Computed values

WNi₁₂Sn₃ (space group P4/mmm); DFT (r2SCAN); W 5d projected DOS at the Fermi level (states/eV per W atom): 1.97; Ni 3d projected DOS at the Fermi level (states/eV per Ni atom): 0.58; Sn 5s projected DOS at the Fermi level (states/eV per Sn atom): 0.012; Sn 5p projected DOS at the Fermi level (states/eV per Sn atom): 0.34